DFT results

crystal  symmetry  case  functional  remark  result
Ce₇BBr₁₂  R3̄  -  r2SCAN+U  -  mean atoms-in-molecules (AIM) charge on Ce 1.60 e; mean atoms-in-molecules (AIM) charge on B -2.29 e; mean atoms-in-molecules (AIM) charge on Br -0.74 e
AgCrSe₂  R3m  -  r2SCAN  -  valence-band effective DOS at room temperature 1.6e+20 cm^-3; E(VB) − E(VB−1) in the spin channel of the valence-band maximum 0.00 eV; splitting between the highest spin-up and highest spin-down valence states 0.11 eV
ZrSi2O6  C2/c  Al on Zr's site  r2SCAN with HSE06 band edges  -  number of unpaired spins in charge state 0 1; number of unpaired spins in charge state -1 0.00
Y₂AuAs  Cmcm  -  r2SCAN  -  reflectance dip wavelength 620 nm; reflectivity at the dip wavelength 35 %
CaSO₄  I4₁/a  -  r2SCAN  -  S 3p orbital occupancy per atom 1.2; occupied S 3p band centre relative to the VBM -6.25 eV; O 2p orbital occupancy per atom 5.0; occupied O 2p band centre relative to the VBM -2.87 eV
MgCo₄O₈  C2/m  -  r2SCAN+U  -  stiffness coefficient c11 332 GPa; stiffness coefficient c12 94.4 GPa; stiffness coefficient c13 41.3 GPa; stiffness coefficient c22 343 GPa; stiffness coefficient c23 44.9 GPa; stiffness coefficient c33 128 GPa
melt-quenched amorphous Hf₀.₆₂Nb₀.₂₃Sc₀.₁Zr₀.₀₅O₂.₀₆₅  -  -  r2SCAN+rVV10  a learned potential made the glass; this method failed its lab check; its conductivities tend to be low  κAF at room temperature 0.836 W/mK; 300 K thermal diffusivity 0.339 mm²/s
RbLiSnSb₂  I4̄m2  119Sn Mössbauer spectrum  r2SCAN+rVV10  -  tin isomer shift referenced to SnO₂ or CaSnO₃ 1.91 mm/s; Sn quadrupole splitting -0.09 mm/s; electric field gradient Vzz at Sn 1.07 ×10²¹ V/m²; tin electric field gradient (EFG) asymmetry parameter 0.00